Simulation summary

r²SCAN predicts that BiAuO2 (space group P21/m) has a volume of the unit cell (Z = 2) of 140.2 Å³. MACE-MPA-0 (machine-learned potential) predicts that Ba2NaO3 (space group No. 71) has a cell volume (12 atoms) of 230.8 Å³. GGA-PBEsol predicts that La2AuZnAg2 (space group Cm) has a unit cell volume (Z = 4) of 549.7 Å³. HSE predicts that Sc3ZrAu2 (space group No. 123) has a volume of the unit cell (Z = 1) of 126.2 Å³.